1. Ni$_{3}$IrS$_{8}$ in P-3m1, (0001) surface, non-spin-polarized: r²SCAN E$_{surf}$ 0.09 J/m^2
2. orthorhombic platinum monogermanide, (001) surface, terminated by Ge over Pt: r²SCAN E$_{surf}$ 1.10 J/m^2
3. alpha-cristobalite gallium phosphate, (110) surface: r²SCAN E$_{surf}$ 1.00 J/m^2
4. Sr7Sc6TiO18 in R-3, (3-2-12) surface: r²SCAN E$_{surf}$ 1.19 J/m^2